Calculated properties

We ran r²SCAN on the (001) face of ZnMg3O4 [No. 47] (terminated by half a layer of ZnO, with MgO beneath) and found that its surface energy σ is 1.6 J m-2.
We ran r²SCAN+rVV10 on R3m GeTe(11-20) on Pnma SrZrO3(010) and found that its work of separation (WoS) is 0.70 J m-2, its minimum distance across the interface d_min is 1.88 Å and its interface dipole Δ is 1.23 eV.
We ran HSE on AuNbHf2 [No. 123] and found that its lowest optical phonon frequency at Γ (imaginary shown as negative) is 93.79 cm-1.
We ran PET-OMAD-S (machine-learned potential) on SnGa2In [No. 225] (remark: without LO-TO splitting) and found that its ω_max(Γ) is 103 cm-1.
We ran r²SCAN+rVV10 on Pt(111)/YAlO3(100) (orthorhombic perovskite type) (remark: this method failed a lab check: a work of adhesion's change between two substrates) and found that its interfacial cleavage energy is 1.42 J m-2, its interfacial work of adhesion (bounded above by 2γ of the metal) is 1.42 J m-2 and its Young's contact angle is 109 deg.
We ran PET-OMat-S (machine-learned potential) on MnGdSi [No. 129] and found that its average volume per atom is 19 A^3/atom.
When the (20-25) face of NiMn3Sc2 [No. 166] is calculated with r²SCAN, the WF is 3.6 eV.
We ran HSE on a Si-on-Al substitution paired with a Te-on-As substitution (Si_Al–Te_As) in B3 aluminum arsenide and found that its association energy for Fermi level at the valence band maximum (positive means attraction) is -0.57 eV, its association energy for Fermi level in the middle of the gap (positive means attraction) is -0.57 eV, its association energy for Fermi level at the conduction band minimum (positive means attraction) is 1.02 eV and its association energy for neutral pair from neutral constituents (positive means attraction) is 1.02 eV.